Simulation summary

When the (10-11) surface of Ti4AlC3 (space group P63/mmc) (ending in Ti over C (out of TiC), Al, Ti, Ti, Ti, C, C, TiC, Ti, Al, C and Ti and, on the other side, ending in Al over Ti, Ti, C, TiC, Al, C, Ti, Ti, Ti (out of TiC), Ti, C, C, C and TiC) is calculated with r2SCAN, the mean surface energy γ is 2.32 J m⁻² and the average tensile surface stress (τ_11 + τ_22)/2 is 2.2 N/m.

When Ge2 In5 La4 (space group #10) is calculated with r2SCAN, the bare plasma frequency ω_pl is 2.88 eV, the root-mean-square Fermi velocity is 4.12 ×10⁵ m/s, the figure of merit ρ_0λ is 26.5 ×10⁻¹⁶ Ω m², the lowest plasma frequency ω_p is 2.60 eV, the maximum plasma energy ħω_p is 3.15 eV and the ρ_0λ along the best axis is 23.0 ×10⁻¹⁶ Ω m².

We ran r2SCAN on Zr5Al2AsN (space group C2/c) and found that its mean atomic volume is 17.9 Å³ per atom.

When Nb2 Ni1 Se5 (space group #63) is calculated with r2SCAN+rVV10, the electric field gradient V_zz at Ni is -3.41 ×10²¹ V/m², the electric field gradient asymmetry η at the nickel nucleus is 0.60, the Ni quadrupolar coupling constant C_Q (absolute value) is 13.4 MHz, the highest nuclear quadrupole resonance frequency of nickel is 7.07 MHz, the electric field gradient V_zz at Nb is -4.02 ×10²¹ V/m² and the electric field gradient asymmetry η at the niobium nucleus is 0.53.

When Ba1 La2 N4 V1 (space group #63) is calculated with r2SCAN, the product of resistivity and electron mean free path along the least favourable axis is 41.2 ×10⁻¹⁶ Ω m² and the spin polarization P of the electric current is 15 %.

When Br4 I2 Os1 Rb2 (space group #69) is calculated with r2SCAN+rVV10, the average QTAIM charge of Rb is 0.85 e, the average QTAIM charge of Os is 0.98 e, the average QTAIM charge of I is -0.38 e and the average QTAIM charge of Br is -0.48 e.

We ran r2SCAN on the (011) surface of Fe5Co6Al (space group Immm) (ending in half a plane of Al over Co) and found that its displacement of surface aluminum atoms away from the middle of the slab is -0.11 angstrom.

When Au1 Cs5 O2 Te1 (space group #123) (+1.5% strain along the [001] axis, no transverse cell relaxation) is calculated with PBEsol (remark: doubtful), the reciprocal of the direction-averaged inverse hole effective mass is 1.717 m₀.

We ran r2SCAN + spin-orbit coupling on Cu1 In2 P1 Se2 (space group #119) (remark: The undoped crystal's own electrons and holes change the coefficient by 10 μV/K or more up to 10¹⁸ per cm³ at 300 K, up to 10¹⁹ at 600 K and up to 10²⁰ at 900 K, and the second set's often at heavier doping and lower temperature too. Those values, of which some even have their sign reversed, hang on the gap, and on giving electrons and holes the same relaxation time. r2SCAN usually makes a gap too narrow) and found that its number density of carriers of each sign without doping at 300 K is 2.1e+17 cm⁻³, its number density of carriers of each sign without doping at 600 K is 2.4e+18 cm⁻³ and its number density of carriers of each sign without doping at 900 K is 8.2e+18 cm⁻³.

We ran r2SCAN on La2 N1 V1 Zn1 (space group #123) and found that its V quadrupolar coupling constant C_Q (absolute value) is 19.8 MHz, its highest nuclear quadrupole resonance frequency of vanadium is 4.24 MHz, its electric field gradient V_zz at Zn is 1.08 ×10²¹ V/m², its electric field gradient asymmetry η at the zinc nucleus is 0.00, its Zn quadrupolar coupling constant C_Q (absolute value) is 3.19 MHz and its highest nuclear quadrupole resonance frequency of zinc is 0.956 MHz.

When Br1 H2 I1 Rb4 (space group #10) is calculated with r2SCAN+rVV10, the electron band mass is 0.49 m₀.

We ran r2SCAN+U shifted to the HSE06 gap on InVF6 (space group P-31c) and found that its refractive index in the long-wavelength limit is 1.52, its high-frequency dielectric constant is 2.30, its index of refraction at 589 nm is 1.53, its long-wavelength Δn is 0.008, its double refraction for 589 nm light is 0.008 and its Abbe coefficient is 65.

When N_{Se} in In1 Se3 (space group #1) (Wyckoff 1a (0.98, 0.73, 0.35), at the chemical potential limit that most favors the defect) is calculated with r2SCAN+rVV10 with HSE06 band edges, the defect formation energy of the +1 charge state for E_F at the valence band edge is 2.57 eV, the defect formation energy of the 0 charge state for E_F at the valence band edge is 2.97 eV and the defect formation energy of the -1 charge state for E_F at the valence band edge is 3.65 eV.

We ran r2SCAN on Fe2 Si2 Y1 (space group #139) and found that its d ln μ/d ln V of the magnetic moment μ is 0.69 and its bulk modulus −V(∂P/∂V) is 127 GPa.

When Mn6 P4 Zn1 (space group #187) is calculated with r2SCAN, the d ln μ/d ln V of the magnetic moment μ is 1.71 and the bulk modulus −V(∂P/∂V) is 54.6 GPa.

When La3In4Ga2 (space group C2/m) is calculated with r2SCAN, the bulk modulus K is 58 GPa.